| Crystal | Space group | System | Theory | Migration barrier for interstitial H along the easiest path, by HSE06 [eV] |
|---|---|---|---|---|
| YVO4 | I41/amd | ion: H, by: interstitial, directions: 1 | a search for hops corrected in HSE06 (with a learned potential, which alone relaxed some or all structures) | 0.374 |